Simulation summary

1. B4C in Cm, N on C's site, site 2a at 0.57 0 0.92, in the growth that favours it most: r2SCAN with HSE06 band edges formation energy with Fermi level at valence band top (charge +1) -0.24 eV, formation energy with Fermi level at valence band top (charge 0) 2.85 eV, formation energy with Fermi level at valence band top (charge -1) 5.19 eV
2. monoclinic Sr3Al2As4 in C2/c, As antisite on the Al site, defect formation energy minimized over growth conditions: r2SCAN+rVV10 with HSE06 band edges formation energy with Fermi level at valence band top (charge +2) 0.66 eV, formation energy with Fermi level at valence band top (charge +1) 0.78 eV, formation energy with Fermi level at valence band top (charge 0) 1.13 eV, formation energy with Fermi level at valence band top (charge -1) 2.41 eV, formation energy with Fermi level at valence band top (charge -2) 3.71 eV
3. tetragonal AgZn2AlTe4 in I-42m, Ag vacancy, defect formation energy minimized over growth conditions: r2SCAN+rVV10 with HSE06 band edges formation energy with Fermi level at valence band top (charge 0) 0.86 eV, formation energy with Fermi level at valence band top (charge -1) 0.92 eV
4. rhombohedral ordered Cd0.5Zn0.5Te in R3m, Zn antisite on the Cd site, defect formation energy minimized over growth conditions: r2SCAN+rVV10 with HSE06 band edges formation energy with Fermi level at valence band top (charge 0) -0.07 eV
5. clausthalite (lead selenide), La on the Pb site, defect formation energy minimized over growth conditions: r2SCAN+rVV10 with HSE06 band edges (remark: further charges may be stable) formation energy with Fermi level at valence band top (charge +1) -0.50 eV, formation energy with Fermi level at valence band top (charge 0) 0.22 eV
6. SrCuSeF in P4/nmm, interstitial H, in the growth that favours it most: r2SCAN with HSE06 band edges formation energy with Fermi level at valence band top (charge +1) 1.39 eV, formation energy with Fermi level at valence band top (charge 0) 2.23 eV, formation energy with Fermi level at valence band top (charge -1) 3.70 eV
7. monoclinic ordered CuIn0.5Ga0.5TeSe in C2, Co on the Cu site, 2b site (0, 0.27, 0.5), under growth conditions most favorable to the defect: r2SCAN+rVV10 with HSE06 band edges (remark: further charges may be stable) formation energy with Fermi level at valence band top (charge +1) -0.07 eV, formation energy with Fermi level at valence band top (charge 0) 0.37 eV, formation energy with Fermi level at valence band top (charge -1) 2.20 eV
8. Bi4Ta2O11 in P-1, Sn on Bi's site, site 2i at 0.07 0.05 0.32, in the growth that favours it most: r2SCAN with HSE06 band edges formation energy with Fermi level at valence band top (charge 0) 1.98 eV, formation energy with Fermi level at valence band top (charge -1) 3.35 eV
9. olivine-type Mg2GeSe4, Pr on the Mg site, Wyckoff 4c, x = 0.23, y = 0.25, z = 0.5, in the chemical potential limit that most favors the defect: r2SCAN with HSE06 band edges formation energy with Fermi level at valence band top (charge +1) -0.51 eV, formation energy with Fermi level at valence band top (charge -1) 3.73 eV, formation energy with Fermi level at valence band top (charge -2) 6.29 eV, formation energy with Fermi level at valence band top (charge -3) 8.75 eV
10. triclinic KLi4NbO5 in P-1, N on the O site, Wyckoff 2i, x = 0.42, y = 0.71, z = 0.87, growth conditions giving the defect its lowest formation energy: r2SCAN with HSE06 band edges (remark: further charges may be stable) formation energy with Fermi level at valence band top (charge +1) 0.83 eV, formation energy with Fermi level at valence band top (charge 0) 2.17 eV, formation energy with Fermi level at valence band top (charge -1) 4.12 eV
11. 1T-tin diselenide, Se antisite on the Sn site, defect formation energy minimized over growth conditions: r2SCAN+rVV10 with HSE06 band edges (remark: further charges may be stable) formation energy with Fermi level at valence band top (charge 0) 0.51 eV
12. tetragonal double perovskite Sr2GaSbO6, Ga antisite on the Sr site, defect formation energy minimized over growth conditions: r2SCAN with HSE06 band edges (remark: further charges may be stable) formation energy with Fermi level at valence band top (charge -1) 6.67 eV
13. tetragonal palladium sulfide, P on the S site, defect formation energy minimized over growth conditions: r2SCAN with HSE06 band edges formation energy with Fermi level at valence band top (charge +1) 0.42 eV, formation energy with Fermi level at valence band top (charge 0) 1.09 eV, formation energy with Fermi level at valence band top (charge -1) 1.87 eV
14. monoclinic AgZnGaTe3 in Cm, vanadium on the Zn site, defect formation energy minimized over growth conditions: r2SCAN+rVV10 with HSE06 band edges formation energy with Fermi level at valence band top (charge +1) 0.93 eV, formation energy with Fermi level at valence band top (charge 0) 1.12 eV, formation energy with Fermi level at valence band top (charge -1) 2.48 eV
15. orthorhombic NaCdAs in Pnma, interstitial H, defect formation energy minimized over growth conditions: r2SCAN with HSE06 band edges formation energy with Fermi level at valence band top (charge +1) 0.86 eV, formation energy with Fermi level at valence band top (charge 0) 1.09 eV
16. hexagonal lanthanum fluoride selenide (LaSeF) in P63/mmc, Br on the Se site, defect formation energy minimized over growth conditions: r2SCAN with HSE06 band edges (remark: further charges may be stable) formation energy with Fermi level at valence band top (charge +1) -2.33 eV, formation energy with Fermi level at valence band top (charge 0) 0.28 eV